PBE+D3(BJ) predicts that HfMoS4 (P-6m2) has a unit cell volume (6 atoms) of 115.1 Å³ and a volume per atom of 19.18 Å³.
DFT (PBE) gives Cr$_{2}$Si$_{2}$Tm$_{5}$ (Cmce) a unit cell volume (36 atoms) of 833.0 Å³ and a volume per atom of 23.14 Å³.
DFT (PBEsol) gives O$_{3}$Sn$_{2}$Zn (P2$_{1}$/m) a unit cell volume of 203.3 Å³ and a number of atoms in the cell of 12.
r2SCAN meta-GGA gives Ag$_{2}$HgSSiTe$_{3}$ (Cm) a unit cell volume (Z = 2) of 469.6 Å³.
PET-MAD-S 1.6 (machine-learned potential) predicts that Cd$_{3}$SSe$_{2}$ (P$\bar{3}$m1) has a unit cell volume (6 atoms) of 131.9 Å³.
Stillinger-Weber (force field) predicts that ordered Cd$_{0.4}$Hg$_{0.2}$Zn$_{0.4}$S (Cm) has a unit cell volume (20 atoms) of 455.1 Å³.
MACE-MPA-0 (machine-learned potential) gives ordered MgSe$_{0.5}$Te$_{0.5}$ (P4/mmm) a unit cell volume of 95.20 Å³, a number of atoms in the cell of 4 and a volume per atom of 23.80 Å³.
PET-OMat-S (machine-learned potential) gives ordered Ga$_{0.8}$Al$_{0.1}$In$_{0.1}$As (P$\bar{4}$) a unit cell volume of 486.7 Å³ and a number of atoms in the cell of 20.
HSE06 hybrid DFT gives LiMgBO3 (P-1) a unit cell volume (12 atoms) of 114.4 Å³ and a volume per atom of 9.530 Å³.
HSE06 hybrid DFT gives ZnMn2TiO6 (R3) a unit cell volume (hexagonal axes, Z = 3) of 308.0 Å³ and a volume per atom of 10.27 Å³.
r2SCAN meta-GGA gives Co$_{3}$IrO$_{12}$Sr$_{4}$ (Im$\bar{3}$m) a unit cell volume of 464.0 Å³, a number of formula units Z of 2 and a volume per atom of 11.60 Å³.
r²SCAN+rVV10 predicts that 1T'-molybdenum ditelluride has a unit cell volume of 312.7 Å³, a number of formula units Z of 4 and a volume per atom of 26.06 Å³.